{"compound": "Pd2CuAg6", "space_group": "C2/m", "method": "DFT (r2SCAN)", "closest Ag–Ag contact distance [Å]": 2.80, "first-neighbor distance r(Cu–Ag) [Å]": 2.82, "first-neighbor distance r(Pd–Ag) [Å]": 2.82}
{"compound": "Sc2HfIr3", "space_group": "Cmmm", "method": "DFT (r2SCAN)", "number of 3d electrons per scandium atom in filled states": 1.8, "occupied Sc 3d band centre relative to EF [eV]": -3.22, "number of 5d electrons per hafnium atom in filled states": 2.9, "occupied Hf 5d band centre relative to EF [eV]": -3.77, "number of 5d electrons per iridium atom in filled states": 8.0, "occupied Ir 5d band centre relative to EF [eV]": -3.41}
{"compound": "K2NpSnS4", "space_group": "P2/m", "method": "r2SCAN+rVV10", "hole effective mass at 7° from the a axis [m_0]": 0.38, "hole effective mass along b [m_0]": 1.2, "mh* (7° from c*) [m_0]": 3.9}
{"compound": "FeSnAl", "space_group": "I4mm", "method": "MGGAC", "DOS within ~0.2 eV of EF [states/eV per atom]": 0.169, "mean magnitude of the group velocity on the Fermi surface [10⁵ m/s]": 6.466, "spin polarization around the Fermi energy [%]": 94.64, "maximum site-projected spin moment [Bohr magnetons]": 1.418}